{"formula": "Ag₃TiF₇", "sg": "No. 160", "xc": "r2SCAN", "gravimetric heat capacity at constant volume (298 K) [J/g·K]": 0.474}
{"formula": "Be₂SSe", "sg": "No. 115", "case": "under 1.5 GPa", "xc": "DD-r²SCANH", "computed band gap [eV]": 3.91}
{"formula": "Ni₆Ga₂B", "sg": "No. 225", "xc": "r2SCAN", "volume per atom [Å³ per atom]": 10.7}
{"formula": "Sr₂MgAu₄Zn₃", "sg": "No. 115", "xc": "r2SCAN", "magnitude of e²qQ/h at the Mg site [MHz]": 1.10, "highest pure quadrupole resonance frequency of magnesium [MHz]": 0.330}
{"formula": "YMnTe₃", "sg": "No. 129", "xc": "r²SCAN+rVV10", "calculated density [g/cm^3]": 6.06, "energy relative to competing phases [meV atom⁻¹]": 36, "cohesive energy per atom [eV atom⁻¹]": 4.11, "N(E_F) [per eV per atom]": 0.11}
{"formula": "HfTiMo", "sg": "No. 38", "xc": "r2SCAN", "Ti-projected spin moment magnitude from a calculation with spin-orbit coupling [μB]": 0.35}
{"formula": "Zr₇Bi₂", "sg": "No. 189", "xc": "r2SCAN", "absorption cross section per unit volume of a small sphere in water from 400 to 700 nm [μm²/μm³]": 14, "absorption cross section per unit volume of a small sphere in water from 700 to 1350 nm [μm²/μm³]": 4.1}
{"formula": "NiPt₂Se₆", "sg": "No. 12", "case": "negative charge carriers (e⁻)", "xc": "HSE06 + spin-orbit coupling", "Seebeck coefficient (1e+18 cm⁻³ doping, 600 K) [μV/K]": -119, "Seebeck coefficient (1e+19 cm⁻³ doping, 600 K) [μV/K]": -146, "Seebeck coefficient (1e+20 cm⁻³ doping, 600 K) [μV/K]": -232, "Seebeck coefficient (1e+21 cm⁻³ doping, 600 K) [μV/K]": -103}
{"formula": "AgCrTiS4", "sg": "P2", "xc": "r2SCAN", "electron band mass [mₑ]": 3.60}
{"formula": "PaHI₆", "sg": "No. 12", "xc": "r²SCAN+rVV10", "heat of formation [eV atom⁻¹]": -0.76}
{"formula": "AuInSb", "sg": "No. 216", "xc": "WC", "heat of formation [eV atom⁻¹]": -0.01}
{"formula": "Sc₄BBr₃Cl₂", "sg": "No. 12", "case": "(010) surface, 7.2 Å thick film", "xc": "HSE06", "remark": "doubtful: it includes the strain energy of another functional's geometry", "specific surface energy [J m-2]": 0.87}
{"formula": "La₃Mo₄O₁₆F", "sg": "No. 2", "case": "molybdenum antisite on the lanthanum site, 2i, frac. coords. 0.28 0.66 0.11, growth conditions minimizing the defect's E_form", "xc": "r²SCAN with HSE06 band edges", "formation energy for E_F in the middle of the band gap [eV]": 2.06}
{"formula": "chalcopyrite CdSnAs₂", "xc": "HSE06", "computed band gap [eV]": 0.28, "experiment": "band gap = 0.26 eV (chalcopyrite, 298 K)"}
{"formula": "YMn₉Si₂", "sg": "No. 141", "xc": "r2SCAN", "number of electrons in occupied 4d states per Y atom": 2.2, "normalized first moment of the occupied Y 4d projected density of states about E_F [eV]": -2.22, "number of electrons in occupied 3d states per Mn atom": 5.7, "normalized first moment of the occupied Mn 3d projected density of states about E_F [eV]": -3.07, "number of electrons in occupied 3p states per Si atom": 3.5, "normalized first moment of the occupied Si 3p projected density of states about E_F [eV]": -3.80}
{"formula": "BaCo₂Ga₉", "sg": "No. 191", "xc": "r2SCAN", "modulus of elasticity in shear [GPa]": 57.4, "Young modulus [GPa]": 141, "Poisson's ratio (μ)": 0.23, "calculated density [g/cm^3]": 6.98, "bulk modulus B [GPa]": 85.6, "universal elastic anisotropy index": 0.05}
{"formula": "InGaAl3N5", "sg": "Cm", "case": "neutral Al vacancy (site 3 of 3), 30-atom cell", "xc": "r²SCAN+rVV10", "net spin magnetisation per cell [μB]": 3, "maximum site-projected spin moment [μB]": 0.571}
{"formula": "C₁₈H₂₆CuN₄O₈S₂", "sg": "No. 2", "xc": "r²SCAN+rVV10", "Cu atomic magnetic moment μ(Cu) [μB]": 0.64}
{"formula": "TbMoO₄Br", "sg": "No. 2", "xc": "HSE06", "remark": "4f levels left out", "computed E_g (direct) [eV]": 3.14}
{"formula": "Ti₂Pd₃Cu₃", "sg": "No. 155", "xc": "r2SCAN", "volume per atom [Å³ per atom]": 13.9}
{"formula": "Mg₂CdHgSe₄", "sg": "No. 6", "case": "(100) biaxial strain, ε = +0.5%", "xc": "PBEsol", "strain-induced change in total energy [meV atom⁻¹]": 0.251, "mean in-plane normal stress in the tension-positive convention [GPa]": 0.285}
{"formula": "Pt9ZnSn2", "sg": "P4/mmm", "xc": "r2SCAN", "reflectivity at 450 nm [%]": 60, "reflectivity at 550 nm [%]": 67, "reflectivity at 633 nm [%]": 64, "reflectivity at 650 nm [%]": 63}
{"formula": "C5H13KN2O9P2", "sg": "P-1", "xc": "r²SCAN+rVV10", "incompressibility [GPa]": 27}
{"formula": "wurtzite GaN", "sg": "No. 186", "case": "gallium–manganese defect pair (Gaᵢ–Mn_Ga)", "xc": "HSE06", "remark": "Mn_Ga–Ga_i(+2) has rearranged away from the named sites", "pairing energy (p-type limit, E_F = E_v, positive if bound) [eV]": 0.76, "pairing energy (E_F = E_v + E_g/2, positive if bound) [eV]": 3.66}
{"formula": "LuInO₂F₂", "sg": "No. 7", "xc": "r2SCAN", "remark": "doubtful", "hole effective mass (harmonic mean over directions) [mₑ]": 1.594}
{"formula": "Zr₂MnRh", "sg": "No. 123", "case": "(110) surface, 6.8 Å thick film", "xc": "PBEsol+DMFT", "largest screened d-shell local moment in the paramagnetic phase [μB]": 2.163, "largest instantaneous d-electron local moment [μB]": 2.740}
{"formula": "BaCr(PO4)2", "sg": "C2/m", "case": "at 300 K", "xc": "r²SCAN+U", "third-order anharmonic force in classically sampled thermal configurations as a percent of the harmonic force": 14, "four-phonon percentage of the total scattering rate of heat-carrying phonons": 12, "percent of lattice heat conduction due to interband phonon tunneling": 8}
{"formula": "Nb₁₂ZnSn₃", "sg": "No. 47", "xc": "r2SCAN", "optical dielectric constant (real part, 633 nm)": -1.7, "imaginary permittivity ε″ at 633 nm": 27}
{"formula": "NaBiTc₂O₆", "sg": "No. 31", "xc": "r²SCAN+rVV10", "heat of formation [eV atom⁻¹]": -1.67}
{"formula": "CdZn₄Se₃Te₂", "sg": "No. 8", "case": "(001) biaxial strain, ε = +0.8%", "xc": "Stillinger-Weber (force field)", "volume per atom [Å³ per atom]": 26.1}
{"formula": "Ti₃B₄", "sg": "No. 71", "xc": "SevenNet-l3i5 (machine-learned potential)", "volume per atom [Å³ per atom]": 9.7}
{"formula": "frankdicksonite (BaF₂)", "case": "hydrogen interstitial", "xc": "r²SCAN with HSE06 band edges", "E_ZPL (hole capture, initial charge -1) [eV]": 5.22, "lattice relaxation energy for hole capture by the -1 charge state [eV]": 1.59, "mean energy of the phonons coupled to hole capture by a centre of charge -1 [meV]": 31, "lower bound to the Huang-Rhys S factor for hole capture at a centre in charge state -1": 51.4, "classical energy barrier for hole capture by multiphonon emission at charge -1 [eV]": 2.06, "luminescence band maximum for radiative capture of a hole by the defect with charge -1 [eV]": 3.62}